triclinic C28H24CoN4O10(101) slab (P-1), top layer H, then H2O (out of H3O), H2O (out of H2ON), CON (out of C2ON), C, CH (out of CH2O) and C, from the bulk band edges; HSE06; CBM depth below vacuum: 3.69 eV
trigonal AlGeP(10-11) slab (P3m1), top layer Ge, then Al, from the bulk band edges; r²SCAN; CBM depth below vacuum: 3.99 eV
Gd2HfO5 (Cmcm), (100) surface, ending in Gd2HfO5 over Gd2HfO5, from the bulk band edges; HSE06; CBM depth below vacuum: 0.68 eV
orthorhombic ordered Mg0.4Cd0.2Zn0.4Se(010) slab (Imm2), top layer CdSe, then ZnSe, from the bulk band edges; r2SCAN+rVV10; CBM depth below vacuum: 4.09 eV
ZrCuSiAs-type LaZnAsO (P4/nmm), (101) surface, ending in La over ZnO, from the bulk band edges; HSE06; CBM depth below vacuum: 1.68 eV
natrotantite (Na2Ta4O11), (01-12) surface, top layer 0.5 Na (out of NaO), then O, 2 O, Ta, O, Ta, O, Ta, 2 O, O, NaO and TaO, from the bulk band edges; HSE06; CBM depth below vacuum: 3.44 eV
cubic Fr3FeF6(110) slab (Fm-3m), 10.1 Å thick film; PBEsol; CBM depth below vacuum: 3.70 eV
monoclinic Cu2ZnSiSe3S(11-1) slab (Cm), top layer Se, then Si, from the bulk band edges; r²SCAN; CBM depth below vacuum: 4.50 eV
Ga5N2P2As (Imm2), (100) surface, 5.5 Å film; r²SCAN; CBM depth below vacuum: 4.51 eV
orthorhombic LaGaOS2(010) slab (Pbcm), top layer S, then La, from the bulk band edges; HSE06; CBM depth below vacuum: 3.38 eV
hexagonal trisodium phosphide(10-11) slab, top layer Na, then 2 Na, from the bulk band edges; r²SCAN; CBM depth below vacuum: 1.67 eV
ordered Hf0.5Zr0.5O2(110) slab (I4_1/amd), 3.6 Å thick film; N12; CBM depth below vacuum: 2.20 eV
CsNiI3 (P63/mmc), (10-11) surface, ending in half a plane of I over CsI, from the bulk band edges; r2SCAN+U+rVV10; CBM depth below vacuum: 4.22 eV
triclinic Cu4NiSi2S7(1-21) slab (P1), top layer 2 S (out of 7 S), then Cu4NiSi2, from the bulk band edges; r²SCAN; CBM depth below vacuum: 6.43 eV
tetragonal ordered MgSe0.2S0.8(001) slab (I4/mmm), top layer MgSe, then MgS, from the bulk band edges; HSE06; CBM depth below vacuum: 2.63 eV
trigonal Hf3S4Se2 (P31m), nanosheet, 2-layer stack; vdW-DF3-opt2 (remark: doubtful); CBM depth below vacuum: 5.22 eV